crystal & space group & system & theory & upper edge divided by lower edge of the lowest-frequency gap in the r2SCAN phonon spectrum (set to 1 without a gap) & vibrational zero-point energy at the r²SCAN level [meV per atom] & harmonic vibrational entropy at 298 K from r2SCAN [J/(mol K)] & tellurium phonon band centre ω$_{av}$ (r2SCAN) [cm^-1] & r²SCAN average force constant of tellurium [N/m] & 1D u$_{rms}$(Te) at 0 K (r2SCAN) [Å] \\
\hline
Tb$_{5}$GeTe$_{4}$ & C2/m & element: Te & r²SCAN+rVV10, harmonic & 1.16 & 20.6 & 432 & 116 & 110 & 0.0367 \\